DFT results

r2SCAN meta-GGA gives NbPdSi (Pnma) (+2% uniaxial strain along [100]) a distance from silicon to the furthest atom in its first coordination sphere of 2.756 Å and an average Poisson strain of -0.632 %.
HSE06 hybrid DFT predicts that Ag2SiSe3 (P2_1/c) (-2.4% uniaxial strain along [010]) has a distance from silicon to the furthest atom in its first coordination sphere of 2.324 Å and an average Poisson strain of 0.936 %.